DFT results

Fe₂Pd₄Se₃S in Cm was studied in PET-OMat-S (machine-learned potential), where its cell volume equals 315.0 Å³ and its number of formula units Z equals 2.

MnSiO₃ in R3̄ was studied in PET-OMat-S (machine-learned potential), where its cell volume (hexagonal axes) equals 296.4 Å³ and its number of formula units Z equals 6.

Within r2SCAN meta-GGA, fcc Mg is found to have a cell volume (4 atoms) of 90.39 Å³.

Within r2SCAN meta-GGA, Ta₅V in P2/m is found to have a cell volume of 104.3 Å³, a number of formula units Z of 1 and a volume per atom of 17.39 Å³.